Simulation summary

Crystal; Symmetry; Method; Result
Ni2MgH3; Cmce, No. 64; r2SCAN meta-GGA; "field gradient Vzz (Mg) -1.84 ×10²¹ V/m²; field gradient's asymmetry (Mg) 0.69; quadrupole coupling size (Mg) 8.84 MHz; highest NQR line (Mg) 2.46 MHz; field gradient Vzz (Ni) -1.73 ×10²¹ V/m²; field gradient's asymmetry (Ni) 0.25"
AuSbTeO6; P-31c, No. 163; r2SCAN meta-GGA; formation energy -0.87 eV per atom